- Al$_5$In$_3$P$_6$Sb$_2$ (space group R3m): r²SCAN-L (remark: doubtful: the gap is so narrow that the bands may be crossed or inverted) computed minimum direct band gap 0.054 eV
- Ga$_2$Co$_2$Ge (space group P$\bar{3}$m1): MACE-MPA-0 (machine-learned potential) cell volume per atom 13.7 Å³/atom